Crystal	Space group	Functional	Result
monoclinic W4Co4B3C	Pm	r2SCAN	unit cell volume 119.8 Å³; number of formula units Z 1; volume per atom 9.980 Å³
orthorhombic copper(II) sulfide	-	PBE	unit cell volume (Z = 12) 412.3 Å³
pyrochlore lutetium titanate	-	PBEsol	volume of the unit cell 993.2 Å³; number of atoms in the cell 88
wurtzite indium nitride	P6_3mc	HSEsol	conventional cell volume 60.40 Å³; number of atoms in the cell 4; volume per atom 15.10 Å³